DFT results

| formula | space group | method | result |
|---|---|---|---|
| SrPb$_{2}$Br$_{6}$ | R-3m | r2SCAN+rVV10 | conventional cell volume (hexagonal axes, 27 atoms) 959.3 Å³ |
| HgTeSe$_{2}$ | C2/m | r2SCAN+D3(BJ) | volume of the unit cell 219.9 Å³; number of atoms in the cell 8 |
| GaAl$_{2}$As$_{3}$ | Imm2 | PET-OMat-S+D3(BJ) (machine-learned potential) | cell volume V 274.0 Å³; number of formula units Z 2 |
| Y4ThN4 | I4/m | r²SCAN | volume of the conventional unit cell 307.8 Å³; number of formula units Z 2 |